compound & symmetry & case & functional & mean width of the phonons, as a share of their frequency, in r2SCAN at 300 K [%] \\
\hline
Zn$_2$Li$_3$SbO$_6$ & C2/m & - & Boltzmann equation in r2SCAN & 12.1 \\
Sn$_3$Se$_4$ & Pbam & temperature: 300 & Boltzmann equation in r2SCAN+rVV10 & 3.5 \\